Simulation summary

formula; symmetry; theory; mean Bader charge (Cs) [e]; mean Bader charge (Rb) [e]; mean Bader charge (Cu) [e]; mean Bader charge (Zr) [e]; mean Bader charge (Se) [e]
ZrCu₂RbCsSe₄; P2; r²SCAN+rVV10; 0.77; 0.81; 0.31; 1.81; -1.00